Compound, Space group, Theory, Spin Hall conductivity in r2SCAN with the spin along its own flow [ħ/e S/cm], Spin Hall conductivity in r2SCAN [ħ/e S/cm]
TaC, "P63/mmc, No. 194", "r2SCAN, intrinsic part, bands filled at 300 K", 138, -647